Calculated properties

Task: estimate the r2SCAN meta-GGA result for TaNb6Sn (space group Pm-3).
Answer: reflectivity (450 nm) 58 %, reflectivity (550 nm) 60 %, reflectivity (633 nm) 61 % and reflectivity (650 nm) 61 %

Task: estimate the r2SCAN meta-GGA result for BaMn2Cu3GeAs2 (space group P4mm).
Answer: incompressibility 66 GPa

Task: estimate the HSE06 + spin-orbit coupling result for hole-type charge carriers in antiperovskite Sr3GeO (space group Pnma).
Answer: S (600 K, doping 1e+18 cm⁻³) 509 uV/K, S (600 K, doping 1e+19 cm⁻³) 318 uV/K and S (600 K, doping 1e+20 cm⁻³) 156 uV/K

Task: estimate the r2SCAN meta-GGA result for La3MnAl3Ge2 (space group P-62m).
Answer: density of states at the Fermi level 0.43 per eV per atom

Task: estimate the r2SCAN meta-GGA result for MnZn2Al (space group P4/mmm).
Answer: resistivity–mean free path product along the worst axis 12.2 ×10⁻¹⁶ Ω m² and current spin polarization 43 %

Task: estimate the r2SCAN meta-GGA result for V5Si3 on Si(110), with segregated P.
Answer: γ_int 1.26 J/m2

Q: What does r2SCAN meta-GGA give for Li2PdH2 (space group I4/mmm)?
A: The per-atom electron population of the occupied Pd(4d) states is 9.5, the barycentre of the filled part of the Pd 4d band referenced to the Fermi energy is -3.24 eV, the per-atom electron population of the occupied H(1s) states is 1.4 and the barycentre of the filled part of the H 1s band referenced to the Fermi energy is -5.42 eV.

Q: What does HSE06 hybrid DFT give for NbTcS4 (space group Pm)?
A: The calculated smallest valence-to-conduction band separation at the same k-point is 1.81 eV and the calculated fundamental gap including spin–orbit effects is 0.93 eV.

Task: estimate the r²SCAN with HSE06 band edges result for H_i in NdBi2O4Br (space group P4/mmm) (remark: 4f levels left out).
Answer: (+1/0) CTL above the VBM 2.13 eV and (+1/0) CTL below the CBM 0.01 eV

Task: estimate the r2SCAN meta-GGA result for Sr2PtAg (space group P4/mmm).
Answer: Bader volume averaged over Sr sites 19.4 Å3, Bader volume averaged over Pt sites 34.1 Å3 and Bader volume averaged over Ag sites 34.7 Å3

Q: What does r2SCAN meta-GGA give for Ti3W(PO4)6 (space group R3)?
A: The atomisation energy per atom including spin-orbit effects is 5.88 eV atom⁻¹.

Task: estimate the r²SCAN+D3(BJ) result for C2H8FN4O4P (space group Cc) (at 1.5 GPa).
Answer: distance from H to its farthest first-shell neighbor 1.032 Å and (V − V_0)/V_0 -6.824 %

Task: estimate the r2SCAN meta-GGA result for Pb2Sb2O7 (space group Ima2).
Answer: refractive index for light polarized along the a axis 2.217, n_b 2.244 and n_c 2.227

Q: What does r²SCAN+rVV10 give for BaEuCu2Sb2 (space group P-3m1)?
A: The λ at the reflectance dip is 400 nm and the dip reflectance is 32 %.

Q: What does r²SCAN+D3(BJ) give for CuRhF4 (space group Cmmm)?
A: The mass per unit volume is 5.608 g/cm3, the average nearest-neighbour interatomic distance is 1.986 Å, the length of lattice vector a is 6.528 Å, the b lattice parameter is 6.629 Å, the c-axis length is 3.317 Å and the mean bond length between the Cu site and its 6 nearest neighbours is 2.068 Å.

Task: estimate the r²SCAN+rVV10 result for C14H16N2OPd (space group P-1).
Answer: per-atom electron population of the occupied N(2p) states 3.4, nitrogen 2p band centre (filled states only, valence band top at zero) -5.12 eV, per-atom electron population of the occupied H(1s) states 0.7, hydrogen 1s band centre (filled states only, valence band top at zero) -5.73 eV, per-atom electron population of the occupied Pd(4d) states 8.8 and palladium 4d band centre (filled states only, valence band top at zero) -1.15 eV